Computed values

scattering in proportion to the density of states in r2SCAN gives AlSrGeH [P3m1] (temperature: 300, doping: 19) a Seebeck coefficient at 300 K and an electron concentration of 10¹⁹ cm⁻³ (scattering rate proportional to the DOS) of -318 μV/K and a p-type Seebeck coefficient S (10¹⁹ cm⁻³, 300 K, DOS-proportional scattering) of 226 μV/K.